First-principles data

Q: What does DFT (LDA) give for Al2TeO6 [P-31m]?
A: The volume of the unit cell (9 atoms) is 81.67 Å³ and the volume per atom is 9.075 Å³.

Q: What does DFT (r2SCAN) give for LiNbO3-type zinc metagermanate [R3c]?
A: The volume of the unit cell (hexagonal axes, 30 atoms) is 285.8 Å³.

Task: estimate the DFT-PBE result for Cu4SiCO6 [C2].
Answer: volume of the unit cell 351.2 Å³ and number of formula units Z 2

Q: What does DFT (r2SCAN) give for LaY5As6 [C2/m]?
A: The volume of the unit cell (24 atoms) is 613.3 Å³.

Task: estimate the AM05 result for Hg2SeTe [P4/mmm].
Answer: volume of the unit cell (4 atoms) 101.2 Å³

Task: estimate the DFT-PBEsol result for RbKAuAs [Ama2].
Answer: volume of the unit cell 485.6 Å³ and number of atoms in the cell 16

Q: What does BEEF-vdW give for Na16W5Mo3O32 [P-43m]?
A: The volume of the unit cell (56 atoms) is 793.5 Å³.

Q: What does DFT-PBEsol give for BaMgOPo [P63mc]?
A: The volume of the unit cell is 221.4 Å³ and the number of atoms in the cell is 8.